Computed values

Cd$_2$HgO$_3$ (R$\bar{3}$m, No. 166) by HSE06+SOC => undoped conductivity over relaxation time (a, 900 K) 0.0034 ×10¹⁸ per Ω m s, undoped conductivity over relaxation time (c, 900 K) 0.0043 ×10¹⁸ per Ω m s
BaTe3 (P-421m) by HSE06+SOC => undoped conductivity over relaxation time (900 K) 0.0029 ×10¹⁸ per Ω m s
Mg2PtSi (P63/mmc) by r²SCAN+SOC (remark: The undoped crystal's own electrons and holes change the coefficient by 10 μV/K or more up to 10²¹ per cm³ at 300 K, up to 10²¹ at 600 K and up to 10²¹ at 900 K, and the second set's often at heavier doping and lower temperature too. Those values hang on the overlap, and on giving electrons and holes the same relaxation time) => undoped conductivity over relaxation time (300 K) 380 ×10¹⁸ per Ω m s, undoped conductivity over relaxation time (600 K) 380 ×10¹⁸ per Ω m s, undoped conductivity over relaxation time (900 K) 380 ×10¹⁸ per Ω m s
ordered GeSe$_{0.75}$S$_{0.25}$ (Pmn2$_1$, No. 31) by HSE06+SOC => undoped conductivity over relaxation time (600 K) 0.00021 ×10¹⁸ per Ω m s, undoped conductivity over relaxation time (900 K) 0.016 ×10¹⁸ per Ω m s